Computed values

r²SCAN predicts that CrPa₈S₁₇ in C2/m, #12 has an orbital-resolved DOS at EF for Cr 3d (eV⁻¹ per Cr atom) of 0.36, an orbital-resolved DOS at EF for Pa 6d (eV⁻¹ per Pa atom) of 0.15, an orbital-resolved DOS at EF for Pa 5f (eV⁻¹ per Pa atom) of 1.22 and an orbital-resolved DOS at EF for S 3p (eV⁻¹ per S atom) of 0.030.

r²SCAN gives Mo₂Co₃Ga in P6₃/mmc, #194 an orbital-resolved DOS at EF for Mo 4d (eV⁻¹ per Mo atom) of 0.88, an orbital-resolved DOS at EF for Co 3d (eV⁻¹ per Co atom) of 0.91, an orbital-resolved DOS at EF for Ga 4s (eV⁻¹ per Ga atom) of 0.013 and an orbital-resolved DOS at EF for Ga 4p (eV⁻¹ per Ga atom) of 0.15.

r²SCAN predicts that Ca₂Mg₃Ag in P6₃/mmc, #194 has an orbital-resolved DOS at EF for Ca 3d (eV⁻¹ per Ca atom) of 0.80 and an orbital-resolved DOS at EF for Ag 4d (eV⁻¹ per Ag atom) of 0.028.

r²SCAN predicts that Zr2MoNi in P4/mmm has an orbital-resolved DOS at EF for Zr 4d (eV⁻¹ per Zr atom) of 0.64, an orbital-resolved DOS at EF for Mo 4d (eV⁻¹ per Mo atom) of 1.13 and an orbital-resolved DOS at EF for Ni 3d (eV⁻¹ per Ni atom) of 0.41.

r²SCAN predicts that MgAu₂Ga in P6₃/mmc, #194 has an orbital-resolved DOS at EF for Au 5d (eV⁻¹ per Au atom) of 0.061, an orbital-resolved DOS at EF for Ga 4s (eV⁻¹ per Ga atom) of 0.076 and an orbital-resolved DOS at EF for Ga 4p (eV⁻¹ per Ga atom) of 0.39.

r2SCAN+rVV10 gives SrY₄Se₆ in Cmcm, #63 an orbital-resolved DOS at EF for Sr 4d (eV⁻¹ per Sr atom) of 0.064, an orbital-resolved DOS at EF for Y 4d (eV⁻¹ per Y atom) of 0.65 and an orbital-resolved DOS at EF for Se 4p (eV⁻¹ per Se atom) of 0.061.

r²SCAN gives In₇Sn₃Bi₂ in P2/m, #10 an orbital-resolved DOS at EF for In 5s (eV⁻¹ per In atom) of 0.11, an orbital-resolved DOS at EF for In 5p (eV⁻¹ per In atom) of 0.30, an orbital-resolved DOS at EF for Sn 5s (eV⁻¹ per Sn atom) of 0.076, an orbital-resolved DOS at EF for Sn 5p (eV⁻¹ per Sn atom) of 0.36, an orbital-resolved DOS at EF for Bi 6s (eV⁻¹ per Bi atom) of 0.030 and an orbital-resolved DOS at EF for Bi 6p (eV⁻¹ per Bi atom) of 0.53.

r²SCAN predicts that Ca₃AgSi₃ in C2/m, #12 has an orbital-resolved DOS at EF for Ca 3d (eV⁻¹ per Ca atom) of 0.17, an orbital-resolved DOS at EF for Ag 4d (eV⁻¹ per Ag atom) of 0.053 and an orbital-resolved DOS at EF for Si 3p (eV⁻¹ per Si atom) of 0.25.